DFT results

Within DFT-r2SCAN, Rh2PdB2 (space group Cc, #9) is found to have a rhodium 4d density of states at the Fermi energy per eV per rhodium atom of 0.44, a palladium 4d density of states at the Fermi energy per eV per palladium atom of 0.17 and a boron 2p density of states at the Fermi energy per eV per boron atom of 0.14.
Cu2GaAl (space group Pmmn, #59) was studied in DFT-r2SCAN, where its copper 3d density of states at the Fermi energy per eV per copper atom equals 0.054, its gallium 4s density of states at the Fermi energy per eV per gallium atom equals 0.044, its gallium 4p density of states at the Fermi energy per eV per gallium atom equals 0.19 and its aluminum 3p density of states at the Fermi energy per eV per aluminum atom equals 0.13.
Within r²SCAN+rVV10, Sc5ZrSb6 (space group C2/m) is found to have a scandium 3d density of states at the Fermi energy per eV per scandium atom of 0.32, a zirconium 4d density of states at the Fermi energy per eV per zirconium atom of 0.69, an antimony 5s density of states at the Fermi energy per eV per antimony atom of 0.002 and an antimony 5p density of states at the Fermi energy per eV per antimony atom of 0.085.
Mg2GaGe (space group Amm2, #38) was studied in DFT-r2SCAN, where its gallium 4s density of states at the Fermi energy per eV per gallium atom equals 0.035, its gallium 4p density of states at the Fermi energy per eV per gallium atom equals 0.26, its germanium 4s density of states at the Fermi energy per eV per germanium atom equals 0.027 and its germanium 4p density of states at the Fermi energy per eV per germanium atom equals 0.22.
ScNiGa2 (space group Cmcm, #63) was studied in DFT-r2SCAN, where its scandium 3d density of states at the Fermi energy per eV per scandium atom equals 0.61, its nickel 3d density of states at the Fermi energy per eV per nickel atom equals 0.30, its gallium 4s density of states at the Fermi energy per eV per gallium atom equals 0.020 and its gallium 4p density of states at the Fermi energy per eV per gallium atom equals 0.21.
Within DFT-r2SCAN, LaPd4Cu2 (space group I4/mmm, #139) is found to have a lanthanum 5d density of states at the Fermi energy per eV per lanthanum atom of 0.51, a lanthanum 4f density of states at the Fermi energy per eV per lanthanum atom of 0.038, a palladium 4d density of states at the Fermi energy per eV per palladium atom of 0.21 and a copper 3d density of states at the Fermi energy per eV per copper atom of 0.14.
Y6GaS4 (space group Cmcm, #63) was studied in DFT-r2SCAN, where its yttrium 4d density of states at the Fermi energy per eV per yttrium atom equals 0.73, its gallium 4s density of states at the Fermi energy per eV per gallium atom equals 0.016, its gallium 4p density of states at the Fermi energy per eV per gallium atom equals 0.21 and its sulfur 3p density of states at the Fermi energy per eV per sulfur atom equals 0.054.
Sr5Ge4 (space group C2/m, #12) was studied in DFT-r2SCAN, where its strontium 4d density of states at the Fermi energy per eV per strontium atom equals 0.28, its germanium 4s density of states at the Fermi energy per eV per germanium atom equals 0.020 and its germanium 4p density of states at the Fermi energy per eV per germanium atom equals 0.17.